{"compound": "Li5Mn4Ga5CrTe15", "space_group": "Cm, monoclinic", "system": "temperature: 300", "method": "r2SCAN", "four-phonon scattering fraction for heat-carrying modes at 300 K from the Boltzmann transport equation with r2SCAN [%]": 16.3, "phonon mean-free-path at a normalised accumulated thermal conductivity of 0.5 at 300 K (Peierls–Boltzmann equation, r²SCAN) [nm]": 20.6}
{"compound": "NiVO4", "space_group": "C2/c", "system": "temperature: 300", "method": "r2SCAN", "four-phonon scattering fraction for heat-carrying modes at 300 K from the Boltzmann transport equation with r2SCAN [%]": 3.3, "phonon mean-free-path at a normalised accumulated thermal conductivity of 0.5 at 300 K (Peierls–Boltzmann equation, r²SCAN) [nm]": 37.6}